Ag2In [Fd-3m]; MS-PBEl; unit cell volume: 477.2 Å³; number of formula units Z: 8; volume per atom: 19.88 Å³
Cd2Zn2SSe3 [Amm2]; r²SCAN+SOC; unit cell volume: 396.4 Å³; number of formula units Z: 2; volume per atom: 24.78 Å³
BeS3 [P-421m]; GGA-PBEsol; unit cell volume: 154.8 Å³; number of formula units Z: 2; volume per atom: 19.35 Å³
Ba₂MgCl₆ [Fm3̄m, cubic]; r²SCAN+rVV10; unit cell volume: 897.1 Å³; number of formula units Z: 4
Ca₂LaSbO₆ [P2₁/c, monoclinic]; r²SCAN+D4; unit cell volume (20 atoms): 278.0 Å³; volume per atom: 13.90 Å³
LiBaBr₃ [P6̄2c, hexagonal]; r2SCAN meta-GGA; unit cell volume: 570.0 Å³; number of atoms in the cell: 20
beta-Ti; MACE-MPA-0 (machine-learned potential); unit cell volume (2 atoms): 33.98 Å³; volume per atom: 16.99 Å³
PtPdSi₂ [Pmc2₁, orthorhombic]; GGA-PBEsol; unit cell volume: 117.8 Å³; number of formula units Z: 2
tetragonal SrTiO3 [I4/mcm]; GGA-PBEsol; unit cell volume (20 atoms): 235.4 Å³; volume per atom: 11.77 Å³
CdHgZn₂Te₂Se₂ [P2, monoclinic]; vdW-DF-cx; unit cell volume: 232.2 Å³; number of atoms in the cell: 8
ZrHfNbN3 [P3m1]; GGA-PBEsol; unit cell volume: 67.33 Å³; number of atoms in the cell: 6
Ni₂Cu₂H₃ [Cmmm, orthorhombic]; r2SCAN meta-GGA; unit cell volume (Z = 2): 101.2 Å³
YTiIrZn [F4̄3m, cubic]; r2SCAN meta-GGA; unit cell volume (16 atoms): 288.2 Å³
K₁₅MgSc₂In₁₃SnO₃₂ [Cm, monoclinic]; r2SCAN meta-GGA; unit cell volume: 1848 Å³; number of formula units Z: 2; volume per atom: 14.44 Å³
BaAgInGa₂ [Imm2, orthorhombic]; r2SCAN meta-GGA; unit cell volume (Z = 2): 246.3 Å³
CmTi2O6 [C2/m]; r2SCAN meta-GGA; unit cell volume (18 atoms): 223.6 Å³; volume per atom: 12.42 Å³
W₃HfS₈ [P6̄m2, hexagonal]; GFN1-xTB (tight binding); unit cell volume (Z = 1): 217.0 Å³
LuInAl₂O₆ [P4/mmm, tetragonal]; r2SCAN meta-GGA; unit cell volume: 97.84 Å³; number of atoms in the cell: 10
CuInSn [I4mm, tetragonal]; PBE+D3(BJ); unit cell volume (6 atoms): 122.2 Å³
In₂Ga₃O₆N [Imm2, orthorhombic]; r2SCAN meta-GGA; unit cell volume (Z = 2): 306.7 Å³; volume per atom: 12.78 Å³
bct Si [I4/mmm]; Tersoff (force field); unit cell volume (8 atoms): 170.4 Å³; volume per atom: 21.30 Å³
Cr [Im-3m]; GGA-PBE (remark: doubtful); unit cell volume (2 atoms): 23.09 Å³
ordered Ge₀.₅Si₀.₅O₂ [I4̄, tetragonal]; mBEEF; unit cell volume: 185.3 Å³; number of atoms in the cell: 12
YScPd₂ [Fm3̄m, cubic]; r2SCAN meta-GGA; unit cell volume: 314.9 Å³; number of formula units Z: 4; volume per atom: 19.68 Å³